LuAl3O6 in R3 | PBE | unit-cell volume (hexagonal axes): 294.6 Å³ | number of formula units Z: 3